Computed values

crystal  symmetry  theory  remark  result
V5W4Cr  No. 123  r2SCAN+rVV10  -  conventional cell volume (Z = 1) 139.0 Å³
At2Br5Cl  No. 8  HSE06+D3(BJ)  doubtful: it relaxed to a cell whose proportions differ from the given one's by over 8%  unit cell volume (16 atoms) 548.5 Å³
Hg3WO6  No. 2  r2SCAN+rVV10  -  volume of the conventional unit cell (20 atoms) 293.4 Å³
SrCaY8Th2C15  No. 10  GGA-PBEsol  -  volume of the conventional unit cell (Z = 2) 880.2 Å³; volume per atom 16.30 Å³
PtFe  No. 12  PET-OMat-S (machine-learned potential)  -  unit cell volume (8 atoms) 103.9 Å³
elpasolite cesium sodium lanthanum bromide  -  r2SCAN+rVV10  -  unit cell volume (40 atoms) 1507 Å³
CsCdInS3  No. 63  vdW-DF3-opt2  -  unit cell volume (24 atoms) 652.3 Å³
MgZr3  No. 59  r²SCAN  -  cell volume (Z = 2) 181.8 Å³; volume per atom 22.72 Å³
BaSrAl4Se4Te4  C222  HSE  -  unit cell volume 889.3 Å³; number of formula units Z 2
LuIrBr  No. 164  r2SCAN+rVV10  -  unit-cell volume 153.5 Å³; number of formula units Z 2; volume per atom 25.58 Å³
La3ScS  No. 221  SCAN  -  conventional cell volume (Z = 1) 172.2 Å³
tungsten mononitride (WN)  No. 109  rMS-RPBEl  -  volume of the conventional unit cell (Z = 4) 81.75 Å³
tetragonal YNbO4  I41/a  MACE-MPA-0 (machine-learned potential)  -  cell volume (Z = 4) 311.2 Å³
IrBeSi  No. 129  r²SCAN  -  volume of the conventional unit cell (Z = 2) 73.26 Å³; volume per atom 12.21 Å³
NbIrSi  Pnma  GGA-PBEsol  -  unit cell volume 175.3 Å³; number of atoms in the cell 12
MgCd2ZnTe4  No. 25  r²SCAN  -  unit cell volume 265.0 Å³; number of atoms in the cell 8
Sr2TmNbO6  No. 44  r²SCAN  -  volume of the conventional unit cell 284.8 Å³; number of formula units Z 2
Mn6SbO12  No. 2  HSE  -  conventional cell volume 195.5 Å³; number of atoms in the cell 19
BAl4Sb5  No. 8  GGA-PBEsol  -  conventional cell volume (20 atoms) 532.8 Å³
Pd8B  No. 225  r²SCAN  -  conventional cell volume 513.7 Å³; number of atoms in the cell 36
SnCSi4  Cm  r²SCAN  -  unit cell volume 471.1 Å³; number of atoms in the cell 24
Rh4PdPt3O8  No. 166  GGA-PBEsol  -  unit cell volume (hexagonal axes, 48 atoms) 561.6 Å³
Fr4TlBr5  No. 79  r2SCAN+rVV10  -  unit-cell volume 939.8 Å³; number of formula units Z 2
PdPtZn4  No. 12  r²SCAN  -  cell volume (Z = 2) 168.4 Å³; volume per atom 14.03 Å³